Computed values

Formula  Space group  Case  Method  Remark  Result
La2MgIr3P4  P-4m2  -  r²SCAN  -  interband imaginary permittivity ε″ at 0.5 eV 40; interband imaginary permittivity ε″ at 0.75 eV 24; interband imaginary permittivity ε″ at 1 eV 22; interband imaginary permittivity ε″ at 1.25 eV 20; interband imaginary permittivity ε″ at 1.5 eV 13; interband imaginary permittivity ε″ at 2 eV 9.3
Hg2Cr2O8·H2O  C2/c, #15  -  r2SCAN+rVV10  -  effective electron mass in the a direction 1.4 m_e; me* (⊥ ab) 8.0 m_e; electron effective mass along the b axis 15 m_e
CuMg2F6  Cmce  -  r2SCAN+U  -  convex hull distance ΔE_hull 85 meV/atom; density ρ 3.93 g/cm^3
PtSn(NH3)4Cl6  Cmce, #64  -  r2SCAN+rVV10  -  avg. Bader vol. (Pt) 23.5 Å³; avg. Bader vol. (Sn) 12.3 Å³; avg. Bader vol. (N) 13.9 Å³; avg. Bader vol. (H) 3.5 Å³; avg. Bader vol. (Cl) 31.3 Å³
ZrCr2(001) surface  Cmcm, #63  terminated by half a plane of Cr over Zr  r²SCAN  -  isotropic surface stress f (tensile positive) 0.2 N/m
C2H5N3OS  P21/c, #14  -  r2SCAN+rVV10  -  DOS effective mass md* of the conduction band 5.3 m_e; CB effective density of states at room temperature 3e+20 per cm³; energy offset of the second conduction band from the first 0.01 eV; effective mass of holes 9.6 m_e; effective hole mass for density of states calculations 13 m_e; NV (300 K) 1.1e+21 per cm³
MoZr2Se3Te3  Cm, #8  -  PBEsol+SOC  not the ground state  N(E) within ~0.2 eV of EF 0.601 states/eV per atom; maximum spin magnetic moment on a single atom 1.194 μ_B; largest magnitude of the atomic orbital moment μL 0.022 μ_B
NbSn2/SiGe(100)  -  -  r2SCAN with HSE06 band edges  this method failed its lab check  Ec − EF at the interface 0.66 eV; EF − Ev at the interface 0.37 eV
ordered ZnTe0.5Se0.5  R3m, #160  Se-on-Zn antisite, Wyckoff position 3a (0, 0, 0)  r2SCAN+rVV10 with HSE06 band edges  -  unpaired-spin count for q = +2 0.00; unpaired-spin count for q = +1 1; unpaired-spin count for q = 0 0.00; unpaired-spin count for q = -2 0.00
Sr6CoAl2Ta3O18(011) surface  Immm, #71  without spin polarization  r2SCAN+rVV10  -  γ_surf 1.7 J/m2
molybdenite (molybdenum disulfide)  P63/mmc, #194  Mo-site P  HSE  further charges may be stable  (0/1−) acceptor level above the valence band 0.44 eV; (0/1−) acceptor level below the conduction band 1.01 eV
LiGe2SiP3  Pmc21, #26  -  HSE  -  computed bandgap energy 1.7 eV
MgTiCdGa  Pmmm, #47  -  vdW-DF2  -  computed bandgap energy 0.0 eV
BaPdAs2  Cmcm  -  r2SCAN + spin-orbit coupling  The undoped crystal's own electrons and holes change the coefficient by 10 μV/K or more up to 10²¹ per cm³ at 300 K, up to 10²¹ at 600 K and up to 10²¹ at 900 K, and the second set's often at heavier doping and lower temperature too. Those values, of which some even have their sign reversed, hang on the overlap, and on giving electrons and holes the same relaxation time. r2SCAN can close a real gap  Seebeck coefficient Sc of the undoped material at 600 K -13 μV K⁻¹; Seebeck coefficient Sc of the undoped material at 900 K -21 μV K⁻¹
PtIrO4  Cmmm, #65  -  r²SCAN  -  atomic volume 11 Å³/atom
ZnSe  F-43m  N migration by the vacancy mechanism, zinc-blende, on Se's site, paired with a vacancy of Se, charge -1  HSE  -  migration energy (Em) for three-dimensional transport 3.04 eV; highest saddle-point energy for solute jumps 3.04 eV
La3RuPt2Sn3  P-62m, #189  -  r²SCAN  -  interband ε2 averaged over 800–2500 nm 20
Cs3TlTe4  Immm, #71  -  r2SCAN+rVV10  -  minimum Te–Te interatomic distance 2.79 angstrom; shortest Tl–Te distance 3.26 angstrom; shortest Cs–Te distance 3.86 angstrom
Ta2Cr3Ge  Cmcm  -  r²SCAN  -  density ρ 11.73 g/cm^3; energy above the convex hull of competing phases 77 meV/atom; atomization energy per atom 5.16 eV/atom; DOS at EF 0.36 per eV per atom
Ba2Eu2BiAsO  I4mm, #107  -  r2SCAN+rVV10  -  avg. Bader vol. (Ba) 30.7 Å³; avg. Bader vol. (Eu) 20.3 Å³; avg. Bader vol. (Bi) 52.0 Å³; avg. Bader vol. (As) 43.8 Å³; avg. Bader vol. (O) 15.1 Å³
barium chlorate  Fdd2, #43  -  r²SCAN  -  largest electro-optic tensor element rij 2.44 pm/V; max. electro-optic FOM (n³r) 9.15 pm/V; max. EO figure of merit n³r/εr (εr parallel to the field) 1.63 pm/V
Ba4AgIn  C2/c, #15  -  r²SCAN  -  formation enthalpy -0.3 eV/atom
Cu6GaSn  Pmm2, #25  tin-119 Mössbauer spectra  r²SCAN  -  Sn isomer shift relative to CaSnO3 or SnO2 1.54 mm/s; nuclear quadrupole splitting of Sn -0.13 mm/s; principal component of the electric field gradient at the tin site 1.55 ×10²¹ V/m²; (Vxx − Vyy)/Vzz at the Sn site 0.36
Zr2TaC2  C2/m, #12  -  r²SCAN  -  intrinsic resistivity at 300 K 25 μΩ·cm